Computed values

At the PET-OMat-S (machine-learned potential) level, Ti3Pt (Pm-3n) shows a cell volume of 128.1 Å³ and a number of atoms in the cell of 8.
According to PET-OMAD-S (machine-learned potential), Cd3SeTe2 (P3m1) has a cell volume (Z = 1) of 192.9 Å³ and a volume per atom of 32.14 Å³.
According to PBEsol, C15 CaIr2 (Fd-3m) has a cell volume of 420.3 Å³ and a number of atoms in the cell of 24.
At the r2SCAN level, BaO9Ta7 (P4/mmm) shows a cell volume of 217.9 Å³ and a number of formula units Z of 1.
At the r2SCAN level, CaSb2Zn2 (P-3m1) shows a cell volume (5 atoms) of 127.8 Å³.
According to LDA, LaNiP2Ru (I-4m2) has a cell volume of 162.2 Å³ and a number of atoms in the cell of 10.
At the PBE+D3(BJ) level, BaTl2 (P63/mmc) shows a cell volume (Z = 2) of 203.0 Å³ and a volume per atom of 33.84 Å³.
According to rVV10, C8O4Se2 (Pca21) has a cell volume of 833.4 Å³ and a number of formula units Z of 4.
According to LDA, Ir2Nb2Sr (I4/mmm) has a cell volume of 203.5 Å³ and a number of formula units Z of 2.
According to SCAN, AlOCl (aluminium oxychloride) (Pmmn) has a cell volume of 90.54 Å³ and a number of formula units Z of 2.
At the r2SCAN level, Hf2O6PbSr (P-6m2) shows a cell volume of 153.6 Å³ and a number of atoms in the cell of 10.
According to r2SCAN, Ca4O6Pd (R-3c) has a cell volume (hexagonal axes) of 834.2 Å³ and a number of atoms in the cell of 66.
According to Stillinger-Weber (force field), ordered Cd0.5Hg0.5S (P3m1) has a cell volume of 99.94 Å³ and a number of atoms in the cell of 4.
At the HSE06 level, La2N2Ni (I4/mmm) shows a cell volume of 169.5 Å³ and a number of formula units Z of 2.
At the PBEsol level, AuCuSi2Sr (F222) shows a cell volume of 362.4 Å³ and a number of atoms in the cell of 20.
According to PBEsol, As2Ga2InP (P3m1) has a cell volume (Z = 1) of 141.4 Å³.
At the PBE level, LaRbS2 (R-3m) shows a cell volume (hexagonal axes) of 373.8 Å³ and a number of atoms in the cell of 12.
At the PBE level, CuMnNdSn2 (P4/nmm) shows a cell volume (10 atoms) of 219.4 Å³.
According to SevenNet-l3i5 (machine-learned potential), AlLa2O6Ru (Fm-3m) has a cell volume of 475.5 Å³ and a number of atoms in the cell of 40.
At the r2SCAN level, GaIrMgTi (F-43m) shows a cell volume (Z = 4) of 238.6 Å³ and a volume per atom of 14.91 Å³.
At the PET-OMAD-S (machine-learned potential) level, GaHS (P-6m2) shows a cell volume (3 atoms) of 35.25 Å³ and a volume per atom of 11.75 Å³.
At the rev-vdW-DF2 level, Ba2Cu2Se5Th (C2/m) shows a cell volume of 526.6 Å³ and a number of atoms in the cell of 20.
At the r2SCAN level, RbH5P2O8 (C2/c) shows a cell volume of 747.5 Å³ and a number of formula units Z of 4.
According to r2SCAN0, Y3Sc2InN6 (C2/m) has a cell volume (24 atoms) of 315.2 Å³.
At the r2SCAN+rVV10 level, Br6K2Tc (Fm-3m) shows a cell volume of 1089 Å³ and a number of formula units Z of 4.
According to HSE06+D3, cubic lithium zinc antimonide has a cell volume (12 atoms) of 240.1 Å³.
At the r2SCAN+rVV10 level, C6H7BrClN (P-1) shows a cell volume of 362.2 Å³ and a number of formula units Z of 2.
At the PET-MAD-S 1.6 (machine-learned potential) level, ordered Zn0.5Cd0.5N6 (P1) shows a cell volume (14 atoms) of 213.3 Å³.
According to r2SCAN, AuC2SV4 (P-6m2) has a cell volume (Z = 1) of 94.46 Å³.
At the PBEsol level, CdCuSc3Si2Zn2 (Amm2) shows a cell volume (18 atoms) of 298.6 Å³.
At the SevenNet-l3i5 (machine-learned potential) level, Al2CNTi4 (P-3m1) shows a cell volume of 109.3 Å³ and a number of atoms in the cell of 8.
At the PET-MAD-S 1.6 (machine-learned potential) level, IrCuAl3 (P3m1) shows a cell volume of 76.02 Å³ and a number of atoms in the cell of 5.